{"compound": "Zr₂Pd₅Pt", "space_group": "Pbam", "method": "r²SCAN", "mean Zr Bader volume [Å³]": 12.3, "mean Pd Bader volume [Å³]": 16.8, "mean Pt Bader volume [Å³]": 19.4}
{"compound": "Ca(VO)₂(PO₄)₂·4H₂O", "space_group": "P1", "method": "r2SCAN+U", "nearest-neighbour H–O distance [Å]": 0.97, "nearest-neighbour P–O distance [Å]": 1.53, "nearest-neighbour V–O distance [Å]": 1.59, "nearest-neighbour Ca–O distance [Å]": 2.39}
{"compound": "LaSc₃S₆", "space_group": "P2₁/m", "method": "r²SCAN", "convex hull distance ΔE_hull [meV atom⁻¹]": 32, "cohesive energy (E_coh) [eV per atom]": 5.64, "ρ_calc [g cm⁻³]": 3.65}
{"compound": "amorphous Ge11Te89", "method": "r2SCAN+rVV10", "remark": "a learned potential made the glass", "harmonic specific heat at 500 K [J/(g K)]": 0.203, "harmonic specific heat at 600 K [J/(g K)]": 0.204}
{"compound": "V8C7", "space_group": "P4332", "system": "at 600 K", "method": "r²SCAN", "frequency at 50% cumulative lattice thermal conductivity for 100 nm grains [cm-1]": 134, "frequency at 90% cumulative lattice thermal conductivity for 100 nm grains [cm-1]": 213}
{"compound": "InSiSe₃", "space_group": "P3̄1m", "method": "r2SCAN+rVV10", "Pugh's ductility index (B/G)": 1.76, "longitudinal wave speed cL [km/s]": 3.37, "transverse sound velocity [km/s]": 1.92, "average elastic wave velocity vm [km/s]": 2.13, "ΘD [K]": 217, "κ_min [W m-1 K-1]": 0.47}
{"compound": "MgP₂", "space_group": "P4₃2₁2", "system": "germanium dopant on a phosphorus site (Ge_P), site 8b at 0.2 0.72 0.44", "method": "HSE", "(+1/0) level relative to the valence band maximum [eV]": 0.40, "(+1/0) level's depth below the conduction band minimum [eV]": 1.76, "(0/-1) level relative to the valence band maximum [eV]": 1.15, "(0/-1) level's depth below the conduction band minimum [eV]": 1.00}
{"compound": "Nb₃C", "space_group": "Immm", "method": "r2SCAN+rVV10", "volume per atom [Å³ per atom]": 15.4}